Simulation summary

Formula & Space group & System & Theory & Remark & Result \\
\hline
LiCaBi & Pnma & at 600 K & r2SCAN+rVV10 & - & cubic-to-harmonic force ratio in percent at classical thermal displacements 28; four-phonon scattering as a percentage of all scattering of heat-carrying phonons 20; percentage of lattice thermal conductivity from wave-like tunnelling 7 \\
CaZnPF & P4/nmm & - & DFT (r2SCAN) & - & root-mean-square displacement of Ca along one axis at 298 K 0.096 Å; root-mean-square displacement of Zn along one axis at 298 K 0.099 Å; root-mean-square displacement of P along one axis at 298 K 0.089 Å; root-mean-square displacement of F along one axis at 298 K 0.097 Å \\
strontium niobium oxide Sr₆Nb₂O₁₁ & P1 & - & DFT (r2SCAN) & - & static k value 16.1 \\
BaNi₂Si₂O₇ & I4/mmm & - & DFT (PBEsol) & not the ground state & wavenumber of the lowest-lying optical phonon at the Brillouin zone centre (negative if imaginary) -249.7 cm^-1 \\
scandium tantalum niobium carbide ScTa₅Nb₁₀C₈ & Cm & dopants far apart & CHGNet 0.3.0 (machine-learned potential) & - & pair interaction energy (negative = attractive) 0.007 eV \\
intermetallic La₈CoRuRh₂ & P2/m & - & DFT (r2SCAN) & - & La 5d PDOS at EF (states/eV/La atom) 0.82; La 4f PDOS at EF (states/eV/La atom) 0.077; Co 3d PDOS at EF (states/eV/Co atom) 0.24; Ru 4d PDOS at EF (states/eV/Ru atom) 0.14; Rh 4d PDOS at EF (states/eV/Rh atom) 0.13 \\
Yb2O2Se & P-3m1 & - & DFT (r2SCAN) & - & main component Vzz of the EFG tensor at O -1.59 ×10²¹ V/m²; O-site field-gradient asymmetry parameter 0.00; magnitude of the O quadrupole coupling constant 0.987 MHz; frequency of the uppermost O NQR line 0.296 MHz; main component Vzz of the EFG tensor at Se 1.91 ×10²¹ V/m²; Se-site field-gradient asymmetry parameter 0.00 \\
MgCdAgInS₄ & Cm & - & DFT (r2SCAN) & - & median of the optical transition energies 6.119 eV \\
In₃GaP₂Sb₂ & Cm & - & DFT (PBEsol) & - & Debye temperature from elastic wave velocities 245.7 K \\
Ga₅AlAs₄Bi₂ & P3m1 & - & PET-OMAD-S (machine-learned potential) & - & G_VRH 22.62 GPa; Young's modulus (Voigt–Reuss–Hill average) 59.52 GPa; stiffness matrix element C11 84.84 GPa; stiffness matrix element C12 40.41 GPa; stiffness matrix element C13 31.67 GPa; stiffness matrix element C33 107.5 GPa \\
Fd-3m Bi2Ru2O7(111) on P63/mmc BN(0001) & - & - & r2SCAN+rVV10 & - & shortest film–substrate distance 2.93 Å; interface dipole Δ 0.40 eV \\
BaPt2As & I-42d & - & PET-OMAD-S (machine-learned potential) & without LO-TO splitting & highest Γ-point phonon frequency 331 cm^-1 \\